Simulation summary

formula & space group & functional & result \\
\hline
tetragonal Mn$_{2}$Ni$_{4}$InSn & I4$_{1}$/amd & r²SCAN & cell volume (32 atoms) 436.5 Å³; volume per atom 13.64 Å³ \\
orthorhombic MgZnO$_{2}$ & Cmmm & PBE+D3 & cell volume 205.3 Å³; number of formula units Z 4; volume per atom 12.83 Å³ \\
trigonal In$_{2}$Se & P$\bar{3}$m1 & MACE-MPA-0 (machine-learned potential) & cell volume 85.83 Å³; number of formula units Z 1 \\
monoclinic Sc$_{6}$As$_{3}$P$_{2}$S & C2/m & r²SCAN & cell volume (24 atoms) 467.3 Å³ \\